{"compound": "lead tin carbide (Pb2SnC2)", "space_group": "Imm2, No. 44", "method": "r2SCAN+rVV10", "cell volume V [Å³]": 424.2, "number of atoms in the cell": 20}
{"compound": "niobium rhodium tin antimonide (Nb4Rh4Sn3Sb)", "space_group": "P-43m, No. 215", "method": "r²SCAN", "cell volume V (Z = 1) [Å³]": 234.7}
{"compound": "Sc-Pt-Sn compound Sc5Pt4Sn", "space_group": "P4/mmm, No. 123", "method": "GGA-PBEsol", "cell volume V [Å³]": 183.2, "number of atoms in the cell": 10}
{"compound": "zinc-blende ZnS", "method": "GGA-PBEsol", "cell volume V (8 atoms) [Å³]": 154.1, "volume per atom [Å³]": 19.26}
{"compound": "NiFe2O4", "space_group": "Imma", "method": "r²SCAN", "cell volume V (Z = 8) [Å³]": 578.5}
{"compound": "Zn3STe2", "space_group": "P3m1, No. 156", "method": "GGA-PBEsol", "cell volume V (Z = 1) [Å³]": 149.8}
{"compound": "VMoSiC3", "space_group": "P3m1", "method": "GGA-PBEsol", "cell volume V [Å³]": 136.2, "number of formula units Z": 2, "volume per atom [Å³]": 11.35}
{"compound": "MgAgSeSO6", "space_group": "Cm, No. 8", "method": "SevenNet-l3i5 (machine-learned potential)", "cell volume V [Å³]": 310.9, "number of atoms in the cell": 20}